{"formula": "strontium gallium tantalate (Sr2GaTaO6)", "sg": "C2/m", "case": "300 K", "xc": "r²SCAN", "a-axis lattice thermal conductivity [W/(m·K)]": 4.5, "κ_L along b [W/(m·K)]": 4.6, "κ_L along c [W/(m·K)]": 5.0}
{"formula": "Ag2GaAlO4", "sg": "I-4", "case": "at 300 K", "xc": "r²SCAN", "lattice thermal conductivity [W/(m·K)]": 0.99, "k_L (no isotope scattering) [W/(m·K)]": 0.99, "lattice thermal conductivity κ_L for 100 nm grains [W/(m·K)]": 0.93, "lattice thermal diffusivity α_L [mm²/s]": 0.40, "ρc_v [MJ/(m³ K)]": 2.46, "anharmonic phonon linewidth as a percentage of phonon frequency (weighted by heat capacity)": 6.5}
{"formula": "SrB2S4", "sg": "P21/c", "case": "300 K", "xc": "r²SCAN", "lattice thermal conductivity [W/(m·K)]": 2.1, "k_L (no isotope scattering) [W/(m·K)]": 2.2, "lattice thermal conductivity κ_L for 100 nm grains [W/(m·K)]": 1.7, "lattice thermal diffusivity α_L [mm²/s]": 1.3, "ρc_v [MJ/(m³ K)]": 1.68, "anharmonic phonon linewidth as a percentage of phonon frequency (weighted by heat capacity)": 1.7}
{"formula": "BaMn(PO4)2", "sg": "P-3", "case": "600 K", "xc": "r2SCAN+U", "a-axis lattice thermal conductivity [W/(m·K)]": 2.9, "κ_L along b [W/(m·K)]": 2.9, "κ_L along c [W/(m·K)]": 1.3}
{"formula": "InWO4", "sg": "Cmmm", "case": "600 K", "xc": "r2SCAN+U", "lattice thermal conductivity [W/(m·K)]": 12, "k_L (no isotope scattering) [W/(m·K)]": 12, "lattice thermal conductivity κ_L for 100 nm grains [W/(m·K)]": 8.8, "lattice thermal diffusivity α_L [mm²/s]": 3.9, "ρc_v [MJ/(m³ K)]": 3.15, "anharmonic phonon linewidth as a percentage of phonon frequency (weighted by heat capacity)": 3.0}
{"formula": "Cu2HgSnTe3S", "sg": "Cm", "case": "300 K", "xc": "r2SCAN+rVV10", "lattice thermal conductivity [W/(m·K)]": 1.8, "k_L (no isotope scattering) [W/(m·K)]": 1.8, "lattice thermal conductivity κ_L for 100 nm grains [W/(m·K)]": 1.1, "lattice thermal diffusivity α_L [mm²/s]": 1.3, "ρc_v [MJ/(m³ K)]": 1.45, "anharmonic phonon linewidth as a percentage of phonon frequency (weighted by heat capacity)": 2.9}
{"formula": "Sc2Se2S", "sg": "Immm", "case": "300 K", "xc": "r²SCAN", "a-axis lattice thermal conductivity [W/(m·K)]": 12, "κ_L along b [W/(m·K)]": 9.8, "κ_L along c [W/(m·K)]": 5.2}
{"formula": "Pb2CdO2Cl2", "sg": "C2/m", "case": "300 K", "xc": "r2SCAN+rVV10", "a-axis lattice thermal conductivity [W/(m·K)]": 1.9, "κ_L along b [W/(m·K)]": 3.2, "κ_L along c [W/(m·K)]": 1.4}
{"formula": "Ba3Al10GeO20", "sg": "C2/m", "case": "at 300 K", "xc": "r²SCAN", "lattice thermal conductivity [W/(m·K)]": 4.9, "k_L (no isotope scattering) [W/(m·K)]": 4.9, "lattice thermal conductivity κ_L for 100 nm grains [W/(m·K)]": 3.2, "lattice thermal diffusivity α_L [mm²/s]": 2.1, "ρc_v [MJ/(m³ K)]": 2.31, "anharmonic phonon linewidth as a percentage of phonon frequency (weighted by heat capacity)": 1.3}
{"formula": "sarcopside-type cobalt orthophosphate", "case": "600 K", "xc": "r2SCAN+U", "lattice thermal conductivity [W/(m·K)]": 2.4, "k_L (no isotope scattering) [W/(m·K)]": 2.4, "lattice thermal conductivity κ_L for 100 nm grains [W/(m·K)]": 2.1, "lattice thermal diffusivity α_L [mm²/s]": 0.73, "ρc_v [MJ/(m³ K)]": 3.25, "anharmonic phonon linewidth as a percentage of phonon frequency (weighted by heat capacity)": 4.7}
{"formula": "MgNi3F8", "sg": "R-3m", "case": "600 K", "xc": "r2SCAN+U+rVV10", "a-axis lattice thermal conductivity [W/(m·K)]": 8.2, "κ_L along b [W/(m·K)]": 8.2, "κ_L along c [W/(m·K)]": 1.8}
{"formula": "LiInSiO4", "sg": "Pnma", "case": "300 K", "xc": "r²SCAN", "lattice thermal conductivity [W/(m·K)]": 4.0, "k_L (no isotope scattering) [W/(m·K)]": 4.0, "lattice thermal conductivity κ_L for 100 nm grains [W/(m·K)]": 2.9, "lattice thermal diffusivity α_L [mm²/s]": 1.5, "ρc_v [MJ/(m³ K)]": 2.64}
{"formula": "CoNb2S6", "sg": "P-1", "case": "at 600 K", "xc": "r2SCAN+rVV10", "a-axis lattice thermal conductivity [W/(m·K)]": 1.4, "κ_L along b [W/(m·K)]": 8.6, "κ_L along c [W/(m·K)]": 3.8}
{"formula": "LuTa3O9", "sg": "Pnma", "case": "600 K", "xc": "r²SCAN", "lattice thermal conductivity [W/(m·K)]": 2.5, "k_L (no isotope scattering) [W/(m·K)]": 2.5, "lattice thermal conductivity κ_L for 100 nm grains [W/(m·K)]": 2.3, "lattice thermal diffusivity α_L [mm²/s]": 0.76, "ρc_v [MJ/(m³ K)]": 3.32, "anharmonic phonon linewidth as a percentage of phonon frequency (weighted by heat capacity)": 5.3}
{"formula": "BiScO4", "sg": "P2/c", "case": "600 K", "xc": "r²SCAN", "a-axis lattice thermal conductivity [W/(m·K)]": 5.4, "κ_L along b [W/(m·K)]": 4.7, "κ_L along c [W/(m·K)]": 5.8}
{"formula": "CaGa2O4", "sg": "P21/c", "case": "at 600 K", "xc": "r²SCAN", "a-axis lattice thermal conductivity [W/(m·K)]": 1.4, "κ_L along b [W/(m·K)]": 1.5, "κ_L along c [W/(m·K)]": 1.6}
{"formula": "Ca2LaNbO6", "sg": "Pc", "case": "at 300 K", "xc": "r²SCAN", "a-axis lattice thermal conductivity [W/(m·K)]": 1.5, "κ_L along b [W/(m·K)]": 1.6, "κ_L along c [W/(m·K)]": 1.6}
{"formula": "Au2InTe3", "sg": "Cc", "case": "300 K", "xc": "r2SCAN+rVV10", "remark": "metallic, and in good metals electrons carry most of the heat; the lattice part leaves out scattering by electrons, so may be too high", "a-axis lattice thermal conductivity [W/(m·K)]": 0.95, "κ_L along b [W/(m·K)]": 0.83, "κ_L along c [W/(m·K)]": 0.92}
{"formula": "strontianite (SrCO3)", "sg": "Pnma", "case": "at 600 K", "xc": "r²SCAN", "lattice thermal conductivity [W/(m·K)]": 1.8, "k_L (no isotope scattering) [W/(m·K)]": 1.8, "lattice thermal diffusivity α_L [mm²/s]": 0.68, "ρc_v [MJ/(m³ K)]": 2.68}
{"formula": "RbAuBr2Cl2", "sg": "C2/c", "case": "300 K", "xc": "r2SCAN+rVV10", "a-axis lattice thermal conductivity [W/(m·K)]": 0.48, "κ_L along b [W/(m·K)]": 0.42, "κ_L along c [W/(m·K)]": 0.38}
{"formula": "K2PbP4O12", "sg": "I-4", "case": "300 K", "xc": "r²SCAN", "lattice thermal conductivity [W/(m·K)]": 0.68, "k_L (no isotope scattering) [W/(m·K)]": 0.68, "lattice thermal conductivity κ_L for 100 nm grains [W/(m·K)]": 0.63, "lattice thermal diffusivity α_L [mm²/s]": 0.36, "ρc_v [MJ/(m³ K)]": 1.87}
{"formula": "PdSiS3", "sg": "C2/m", "case": "600 K", "xc": "r2SCAN+rVV10", "lattice thermal conductivity [W/(m·K)]": 8.2, "k_L (no isotope scattering) [W/(m·K)]": 8.3, "lattice thermal conductivity κ_L for 100 nm grains [W/(m·K)]": 6.0, "lattice thermal diffusivity α_L [mm²/s]": 4.3, "ρc_v [MJ/(m³ K)]": 1.91, "anharmonic phonon linewidth as a percentage of phonon frequency (weighted by heat capacity)": 1.6}
{"formula": "Sr5Ga6O14", "sg": "P21/c", "case": "300 K", "xc": "r²SCAN", "a-axis lattice thermal conductivity [W/(m·K)]": 1.6, "κ_L along b [W/(m·K)]": 1.6, "κ_L along c [W/(m·K)]": 1.1}
{"formula": "In2O(PO4)", "sg": "P-1", "case": "300 K", "xc": "r²SCAN", "lattice thermal conductivity [W/(m·K)]": 3.8, "k_L (no isotope scattering) [W/(m·K)]": 3.8, "lattice thermal conductivity κ_L for 100 nm grains [W/(m·K)]": 2.7, "lattice thermal diffusivity α_L [mm²/s]": 1.6, "ρc_v [MJ/(m³ K)]": 2.34, "anharmonic phonon linewidth as a percentage of phonon frequency (weighted by heat capacity)": 2.1}